Formula & Symmetry & Method & Result \\
\hline
zinc-blende ZnS & No. 216 & Stillinger-Weber (force field) & volume of the conventional unit cell (Z = 4) 158.0 Å³ \\
Ba4RhAsBr2 & P2/m & optB86b-vdW & volume of the conventional unit cell 287.8 Å³; number of formula units Z 1 \\
orthorhombic Zn2OS & No. 59 & HSE06 & volume of the conventional unit cell 109.0 Å³; number of formula units Z 2 \\
LiInTe2 & R-3m & SevenNet-l3i5 (machine-learned potential) & volume of the conventional unit cell (hexagonal axes, Z = 3) 334.2 Å³ \\
monoclinic La2NSeF & No. 12 & HSE06 & volume of the conventional unit cell (20 atoms) 443.0 Å³; volume per atom 22.15 Å³ \\
orthorhombic Pb4C3Ge & No. 38 & PBE+D3(BJ) & volume of the conventional unit cell (Z = 2) 361.7 Å³ \\
cubic YZrInGa & No. 216 & r2SCAN & volume of the conventional unit cell 360.3 Å³; number of formula units Z 4; volume per atom 22.52 Å³ \\
AlB2-type UB2 & - & PBE & volume of the conventional unit cell (Z = 1) 33.12 Å³ \\
tetragonal SiGe & No. 119 & AM05 & volume of the conventional unit cell 66.43 Å³; number of formula units Z 2 \\
hexagonal LaZn5 & No. 191 & r2SCAN & volume of the conventional unit cell 107.1 Å³; number of formula units Z 1 \\
rhombohedral Rb3LuCl6 & No. 148 & r2SCAN+D3(BJ)-ATM & volume of the conventional unit cell (hexagonal axes) 1013 Å³; number of formula units Z 3 \\
orthorhombic ZrTiSi2 & No. 26 & PET-OMat-S (machine-learned potential) & volume of the conventional unit cell 131.6 Å³; number of formula units Z 2 \\
cubic Mg2Ge & - & r2SCAN & volume of the conventional unit cell 256.2 Å³; number of formula units Z 4 \\
cubic BaCuSi & No. 198 & r2SCAN & volume of the conventional unit cell 289.8 Å³; number of formula units Z 4; volume per atom 24.15 Å³ \\
cubic Co2RhSi & No. 216 & r2SCAN & volume of the conventional unit cell (16 atoms) 187.7 Å³; volume per atom 11.73 Å³ \\
monoclinic Pb5O4S & No. 11 & r2SCAN+rVV10 & volume of the conventional unit cell (20 atoms) 421.4 Å³; volume per atom 21.07 Å³ \\
tetragonal Ta2OsB2 & No. 127 & r2SCAN & volume of the conventional unit cell (Z = 2) 118.9 Å³ \\
TiMoCu2 & Pmn21 & MACE-MPA-0 (machine-learned potential) & volume of the conventional unit cell 113.0 Å³; number of atoms in the cell 8 \\
orthorhombic La2OS2 & No. 62 & PET-MAD-S 1.6 (machine-learned potential) & volume of the conventional unit cell (20 atoms) 466.1 Å³ \\
orthorhombic Pb4SSe3 & No. 25 & rev-vdW-DF2 & volume of the conventional unit cell 229.3 Å³; number of formula units Z 1 \\
tetragonal CaSc & No. 129 & r2SCAN & volume of the conventional unit cell 131.5 Å³; number of formula units Z 2 \\
tetragonal Li2CO3 & No. 105 & r2SCAN & volume of the conventional unit cell (12 atoms) 137.5 Å³; volume per atom 11.46 Å³ \\
monoclinic Ca4N4SeS & No. 5 & PBEsol & volume of the conventional unit cell 348.1 Å³; number of formula units Z 2 \\
monoclinic LaTe2 & No. 12 & PBEsol & volume of the conventional unit cell 426.8 Å³; number of formula units Z 4 \\